First-principles data

R-3m RbSmS2(10-14) on P21/c La2SiO5(010) by r2SCAN+rVV10 → work of separation W_sep 0.73 J m⁻², shortest interfacial contact distance 2.24 Å, dipole-induced potential shift at the interface 0.33 eV
Ca4As2O (001) on AlSb (110) by r2SCAN+rVV10 → work of separation W_sep 0.486 J m⁻², shortest interfacial contact distance 2.70 Å, dipole-induced potential shift at the interface -1.58 eV
AgInO2 (01-12) on GaP (110) by r2SCAN+rVV10 → work of separation W_sep 0.97 J m⁻², shortest interfacial contact distance 1.91 Å, dipole-induced potential shift at the interface -0.64 eV
TaS2 (0001) on Sm (0001) by r2SCAN+rVV10 → work of separation W_sep 3.08 J m⁻², shortest interfacial contact distance 2.65 Å, work function of TaS2 minus that of Sm 2.72 eV
RbHoS2 (10-14) on ZnSe (110) by r2SCAN+rVV10 → work of separation W_sep 0.581 J m⁻², shortest interfacial contact distance 2.35 Å, dipole-induced potential shift at the interface -1.51 eV
Na (110) on MgF2 (110) by r2SCAN+rVV10 (remark: this method failed a lab check: work of separation) → work of separation W_sep 0.49 J m⁻²
LaRu2 (110) on Li3N (10-10) by r2SCAN+rVV10 (remark: this method failed a lab check: work of separation) → work of separation W_sep 1.82 J m⁻²
CaF2 (111) on BiO2 (001), fit 2 by r2SCAN+rVV10 → work of separation W_sep 0.620 J m⁻², shortest interfacial contact distance 2.27 Å, dipole-induced potential shift at the interface -0.890 eV
Im-3m Fe(110) on C2221 Y3TaO7(110) by r2SCAN+rVV10 (remark: this method failed a lab check: work of separation) → work of separation W_sep 1.78 J m⁻²
SrO (100) on TaON (100) by r2SCAN+rVV10 → work of separation W_sep 1.03 J m⁻², shortest interfacial contact distance 2.51 Å, dipole-induced potential shift at the interface -1.69 eV
Pnma MoO3(100) on Pnma La2TiO5(100), fit 2 by r2SCAN+rVV10 → work of separation W_sep 1.38 J m⁻², shortest interfacial contact distance 1.76 Å, dipole-induced potential shift at the interface 3.02 eV
CuAu (101) coating on C49-structured ZrSi2 (111) by r2SCAN+rVV10 (remark: this method failed its lab check) → work of separation W_sep 2.50 J m⁻², work of adhesion (limited to the metal's work of cohesion) 2.50 J m⁻², wetting angle 39 degrees
P-3m1 Sb2Te(0001) on I4/mcm Cr5B3(112) by r2SCAN+rVV10 → work of separation W_sep 2.76 J m⁻², shortest interfacial contact distance 2.51 Å, work function of Sb2Te minus that of Cr5B3 -0.59 eV
AlAs (110) on Ca4Sb2O (001) by r2SCAN+rVV10 → work of separation W_sep 0.429 J m⁻², shortest interfacial contact distance 2.82 Å, dipole-induced potential shift at the interface 0.954 eV
Au(111) on Co-ended CoSi(111) (FeSi structure) by r2SCAN+rVV10 → work of separation W_sep 2.53 J m⁻², work of adhesion (limited to the metal's work of cohesion) 2.45 J m⁻², interface distance d_int 1.61 Å
I-42d SiO2(101) on Immm CsS(011) by r2SCAN+rVV10 → work of separation W_sep 0.0814 J m⁻², shortest interfacial contact distance 2.11 Å, dipole-induced potential shift at the interface 0.738 eV
Pt (100) on tetragonal HfO2 (001), fit 2 by r2SCAN+rVV10 (remark: this method failed a lab check: work of separation) → work of separation W_sep 1.49 J m⁻²
Sr3P2O8 (0001) on trigonal La2O3 (0001) by r2SCAN+rVV10 → work of separation W_sep 0.65 J m⁻², shortest interfacial contact distance 2.47 Å, dipole-induced potential shift at the interface -2.03 eV
Tb (10-10) on MoN (10-10) by r2SCAN+rVV10 → work of separation W_sep 3.56 J m⁻², shortest interfacial contact distance 2.12 Å, work function of Tb minus that of MoN -1.08 eV
ScAs (100) on KPrS2 (10-14) by r2SCAN+rVV10 (remark: this method failed a lab check: work of separation) → work of separation W_sep 0.56 J m⁻²
InP (100) on hexagonal MoTe2 (0001) by r2SCAN+rVV10 → work of separation W_sep 0.331 J m⁻², shortest interfacial contact distance 3.16 Å, dipole-induced potential shift at the interface 0.360 eV
Pm-3m BaMoO3(111) on P63/mmc Nd(0001) by r2SCAN+rVV10 → work of separation W_sep 2.63 J m⁻², shortest interfacial contact distance 2.42 Å, work function of BaMoO3 minus that of Nd 0.702 eV
Na (110) on ZrB12 (110), fit 2 by r2SCAN+rVV10 → work of separation W_sep 1.80 J m⁻², shortest interfacial contact distance 2.59 Å, work function of Na minus that of ZrB12 -1.36 eV
ZrRh3 (100) on hexagonal CuAlO2 (10-10) by r2SCAN+rVV10 (remark: this method failed a lab check: work of separation) → work of separation W_sep 2.22 J m⁻²